| Formula | Symmetry | Method | Remark | Result |
|---|---|---|---|---|
| Hf4Ta4TeSe3 | I4mm | BEEF-vdW | - | cell volume V 526.6 Å³; number of atoms in the cell 24 |
| Si8O17 | Cmm2 | r2SCAN | - | cell volume V 2700 Å³; number of formula units Z 6 |
| orthorhombic Y4CS2 | Cmmm | PBEsol | - | cell volume V 306.5 Å³; number of atoms in the cell 14 |
| monoclinic Mo8Rb2O25 | C2/m | r2SCAN+rVV10 | - | cell volume V 1044 Å³; number of formula units Z 2; volume per atom 14.91 Å³ |
| tetragonal Al2MgSiN4 | I-42m | r2SCAN | - | cell volume V (16 atoms) 167.8 Å³; volume per atom 10.49 Å³ |
| tetragonal strontium stannate | I4/mcm | r2SCAN+D3(BJ) | - | cell volume V (20 atoms) 263.3 Å³ |
| monoclinic GaNaAs | C2/m | BLYP+D3(BJ) | - | cell volume V (12 atoms) 268.1 Å³; volume per atom 22.34 Å³ |
| Fe2PtNi5 | Cmmm | PBEsol | - | cell volume V (Z = 2) 180.8 Å³ |
| cubic HgCd3O4 | Pm-3m | PBE | - | cell volume V 112.2 Å³; number of formula units Z 1; volume per atom 14.03 Å³ |
| NpOI | P4/nmm | HSE06+D3(BJ) | - | cell volume V 137.8 Å³; number of formula units Z 2 |
| tetragonal W2V | I4/mmm | optB88-vdW | - | cell volume V (6 atoms) 90.49 Å³ |
| tetragonal In2Hf3Sr3C2 | P-4m2 | r2SCAN | - | cell volume V (Z = 1) 232.1 Å³ |
| beta-SDU | - | r2SCAN | - | cell volume V (Z = 4) 641.5 Å³ |
| orthorhombic AgK3Cl4 | Cmmm | MACE-MPA-0 (machine-learned potential) | doubtful: it relaxed to a cell whose proportions differ from the given one's by over 8% | cell volume V 500.6 Å³; number of formula units Z 2; volume per atom 31.29 Å³ |
| rutile NiF2 | P42/mnm | PET-OMATPES (a learned potential that was trained on r2SCAN), at its own relaxed structure and not DFT's | - | cell volume V (Z = 2) 66.12 Å³ |
| orthorhombic CdMgS2 | Pna21 | PET-OMat-S (machine-learned potential) | - | cell volume V 393.1 Å³; number of formula units Z 4 |
| monoclinic Cu3LiO4 | C2/m | r2SCAN+U | - | cell volume V 155.0 Å³; number of atoms in the cell 16; volume per atom 9.690 Å³ |
| orthorhombic Cu2SiSe3 | Cmc21 | rMS-RPBEl | - | cell volume V 503.5 Å³; number of formula units Z 4; volume per atom 20.98 Å³ |
| monoclinic ZnAg2GeSeTe3 | Cm | PBEsol | - | cell volume V (Z = 2) 452.3 Å³ |
| Ag8CuMg15Ga7TiS32 | P1 | r2SCANh | - | cell volume V (Z = 1) 1409 Å³ |
| monoclinic SbInTe3 | P21/m | LDA | - | cell volume V (Z = 2) 311.8 Å³ |
| orthorhombic ordered Zr1.5Ti0.5Pd | Amm2 | EAM (force field) | doubtful: it relaxed to a cell whose proportions differ from the given one's by over 8% | cell volume V 239.0 Å³; number of atoms in the cell 12; volume per atom 19.91 Å³ |
| tetragonal AgTi | P4/mmm | EAM (force field) | - | cell volume V 35.43 Å³; number of formula units Z 1 |
| ScHf3Pd4 | Pm | r2SCAN | - | cell volume V (8 atoms) 148.6 Å³ |
| orthorhombic Ta2CuAgS6 | Cmmm | PBEsol | - | cell volume V 383.8 Å³; number of atoms in the cell 20 |
| rhombohedral HfSc2BaO6 | R32 | PBEsol | - | cell volume V (hexagonal axes, 30 atoms) 388.1 Å³; volume per atom 12.94 Å³ |
| orthorhombic GaCu5La6 | Cmmm | r2SCAN | - | cell volume V (24 atoms) 591.8 Å³; volume per atom 24.66 Å³ |
| beta-pyrochlore Os2CsO6 | - | PBE+D3 | - | cell volume V (Z = 8) 1061 Å³; volume per atom 14.74 Å³ |
| hexagonal Ag2Hf | P6/mmm | HISS | - | cell volume V 56.01 Å³; number of atoms in the cell 3 |
| tetragonal InMnNaF6 | P42nm | r2SCAN+U | - | cell volume V 248.6 Å³; number of atoms in the cell 18 |
| cubic AgTi3 | Pm-3m | MACE-MPA-0 (machine-learned potential) | - | cell volume V (4 atoms) 68.46 Å³ |
| chalcopyrite AGSe | - | r2SCAN | - | cell volume V 397.9 Å³; number of atoms in the cell 16 |